First-principles data

formula & space group & method & remark & mixing energy relative to TiCu₂ and TiAg₂ in the P6/mmm structure [meV per atom] \\
\hline
hexagonal AgCuTi & P6₃/mmc & SCAN & doubtful: it includes the strain energy of another functional's geometry & 25.96 \\